r2SCAN+SOC run on KPaSb2 (R-3m) finished: hole-band spin splitting = 0.00 meV, linear-in-k valence-band spin-splitting parameter = 0.00 eV Å, conduction-band spin splitting Δ_c = 0.00 meV, conduction-band spin-splitting coefficient α = 0.00 eV Å
r2SCAN meta-GGA run on Ir7Al (Fm-3m) finished: formation enthalpy = -0.25 eV per atom
r2SCAN meta-GGA run on Ba₂Mg₂Al₁₅ (R3̄m) finished: elastic constant C11 = 116 GPa, elastic constant C12 = 36.1 GPa, elastic constant C13 = 35.8 GPa, elastic constant C33 = 100 GPa, elastic constant C44 = 29.2 GPa, elastic constant C14 = -5.0 GPa
r2SCAN meta-GGA run on Gd5Ir2 (C2/c), (110) surface, ending in Gd over Ir finished: Δz of surface Gd (positive away from the slab center) = -0.35 Å
RPBE run on (001)-oriented In₅Bi₂Te surface (Cm) finished: surface formation energy = 0.12 J/m²
r2SCAN+U run on Ca2MnNbO6 (P21/c) finished: effective mass of electrons at an angle of 2° to the normal of the ab plane = 0.40 m_0, m_e*[010] = 0.87 m_0, m_e* at 2° from a = 0.93 m_0
r2SCAN meta-GGA run on Sr2Ru7B8 (P42/m) finished: shear modulus G = 112 GPa, Young's modulus = 283 GPa, Poisson's coefficient ν = 0.27, mass density = 7.64 g/cm3, bulk modulus = 205 GPa, universal anisotropic index = 0.03
N12 run on RuPtZnAl (F4̄3m) (remark: without LO-TO splitting) finished: highest phonon wavenumber at q = 0 (without LO–TO splitting) = 278 cm^-1
HSE06 hybrid DFT run on Cu₂AuZn₃ (P4/mmm) (remark: without LO-TO splitting) finished: highest phonon wavenumber at q = 0 (without LO–TO splitting) = 185 cm^-1
r2SCAN meta-GGA run on Cu₃Sc₂InO₆ (C2/m) finished: electron effective mass = 0.73 m_0
DFT (PBEsol) run on NbTi₂Mo₃ (Amm2) finished: bulk resistivity at room temperature = 25.4 μΩ cm
r2SCAN meta-GGA run on Sc₂MgZrC (P4/mmm) finished: elastic constant C11 = 182 GPa, elastic constant C12 = 49.1 GPa, elastic constant C13 = 52.9 GPa, elastic constant C33 = 224 GPa, elastic constant C44 = 77.7 GPa, elastic constant C66 = 75.3 GPa